hexagonal lanthanum sesquioxide, Si on the La site neighboring Hf on the La site by DFT-HSE06 => net spin moment (charge +2) 0 μB